When Sc4Ir3Pt (R-3m, no. 166) is calculated with r2SCAN meta-GGA, the 3d-projected local density of states at the Fermi level per eV per scandium atom is 0.28, the 5d-projected local density of states at the Fermi level per eV per iridium atom is 0.56 and the 5d-projected local density of states at the Fermi level per eV per platinum atom is 0.53. We ran r²SCAN with HSE06 band edges on AlGaN2(0001) with a Hf2Ni overlayer (remark: this method failed its lab check) and found that its electron barrier height is 0.26 eV and its hole barrier height is 3.92 eV. We ran r2SCAN meta-GGA on NiCo2Te4 (C2/m, no. 12) and found that its bulk modulus K is 72 GPa. We ran r²SCAN with HSE06 band edges on a phosphorus-site vacancy in BaP8 (P-1, no. 2) (crystallographic site 2i, (x, y, z) = (0.1, 0.38, 0.67)) (remark: further charges may be stable) and found that its zero-phonon line (ZPL) for electron capture at q = 0 is 0.83 eV, its E_rel (e⁻ capture at q = 0) is 0.20 eV, its mean energy of the phonons coupled to electron capture by a center of charge 0 is 28 meV, its lower bound on the HR factor for electron capture at charge 0 is 7.0, its classical barrier for electron capture by multiphonon emission at a center of charge 0 is 0.50 eV and its photoluminescence peak energy for radiative recombination of a conduction-band electron with the defect in charge state 0 is 0.63 eV. We ran r²SCAN+rVV10 on a small electron polaron in Al2BiSb (I-42d, no. 122) (remark: no self-trapped carrier was found) and found that its stabilisation energy of the self-trapped state is 0.00 eV. When Ni2Cu3Zn2 (P-1) is calculated with r2SCAN meta-GGA, the ΔEf is -0.08 eV/atom. When GeTe3 (Pmm2) is calculated with r²SCAN+rVV10, the ΔEf is 0.06 eV/atom. When SrAgIn2Ge (I4mm) is calculated with HSE06 hybrid DFT, the wavenumber of the lowest-lying optical phonon at the Brillouin zone centre (negative if imaginary) is 66.17 cm-1.